Calculations on cobalt(III) fluoride (CoF3) (No. 136) with r²SCAN+U yield a conventional cell volume (Z = 4) of 191.7 Å³.

Calculations on Cr2Co2Ni3Pt (No. 69) with r2SCAN (remark: doubtful) yield a volume of the conventional unit cell (32 atoms) of 375.2 Å³.

Calculations on NaNiCo2O6 (No. 12) with r2SCAN yield a volume of the conventional unit cell of 224.2 Å³ and a number of formula units Z of 2.

Calculations on Nb8CuNi3Ga12 (No. 166) with PBEsol yield a unit-cell volume (hexagonal axes, 72 atoms) of 1036 Å³ and a volume per atom of 14.39 Å³.

With PET-OMAD-S (machine-learned potential), we obtain for Ga8PAs7 (Pm) a cell volume of 357.9 Å³, a number of formula units Z of 1 and a volume per atom of 22.37 Å³.

Calculations on antifluorite lithium selenide with HSE06 yield a volume of the unit cell of 213.1 Å³ and a number of formula units Z of 4.

Calculations on 27R-SiC (R3m) with PET-OMAD-S (machine-learned potential) yield a conventional cell volume (hexagonal axes) of 559.0 Å³ and a number of formula units Z of 27.

With HSE06, we obtain for Gd2Au2In (No. 127) a volume of the unit cell of 242.8 Å³ and a number of formula units Z of 2.